Computed values

CaTe2 (I4/mcm)
functional: r²SCAN + SOC
remark: The undoped crystal's own electrons and holes change the coefficient by 10 μV/K or more up to 10¹⁸ per cm³ at 300 K, up to 10¹⁹ at 600 K and up to 10²⁰ at 900 K, and the second set's often at heavier doping and lower temperature too. Those values, of which some even have their sign reversed, hang on the gap, and on giving electrons and holes the same relaxation time. r2SCAN usually makes a gap too narrow. HSE06 gives these bands a gap of 0.58 eV
relaxation-time-normalized electrical conductivity of the undoped crystal at 300 K: 0.020 ×10¹⁸ per Ω m s
relaxation-time-normalized electrical conductivity of the undoped crystal at 600 K: 0.80 ×10¹⁸ per Ω m s
relaxation-time-normalized electrical conductivity of the undoped crystal at 900 K: 3.4 ×10¹⁸ per Ω m s

calcium selenate (I4$_{1}$/a, tetragonal), oxygen self-interstitial
functional: r²SCAN with HSE06 band edges
double donor level (+1/+2) below E$_{c}$: 4.40 eV
donor level (0/+1) above E$_{v}$: 1.80 eV
donor level (0/+1) below E$_{c}$: 3.98 eV
transition level (-2/0) above E$_{v}$: 3.70 eV
transition level (-2/0) below E$_{c}$: 2.08 eV

CIrV$_{2}$ (R3m, rhombohedral), +0.5% strain applied along the [11$\bar{2}$0] axis
functional: r²SCAN+SOC
mean density of states in a window of roughly ±0.2 eV centred on E$_{F}$: 0.495 states/eV per atom
average Fermi velocity: 3.149 10⁵ m/s

Be$_{3}$Te$_{4}$Zn (I$\bar{4}$2m, tetragonal)
functional: HSE06
computed bandgap energy: 2.8 eV

NbPt$_{3}$ (Pmmn, orthorhombic), (100) surface plane, NbPt$_{3}$ termination above NbPt$_{3}$
functional: r2SCAN
mean tensile surface stress (τ$_{11}$ + τ$_{22}$)/2: 3.4 N/m

SrZnV2O7 (P21/c)
functional: r2SCAN
stiffness coefficient c$_{11}$: 104 GPa
stiffness coefficient c$_{12}$: 47.9 GPa
stiffness coefficient c$_{13}$: 64.4 GPa
stiffness coefficient c$_{22}$: 177 GPa
stiffness coefficient c$_{23}$: 68.0 GPa
stiffness coefficient c$_{33}$: 147 GPa

AgAlSeTe (I2$_{1}$2$_{1}$2$_{1}$, orthorhombic)
functional: r²SCAN+rVV10
magnetic moment per atom: 0.0 Bohr magnetons per atom

CsCuFe2Br8 (C2/m)
functional: HSE06
computed E$_{g}$^dir: 1.85 eV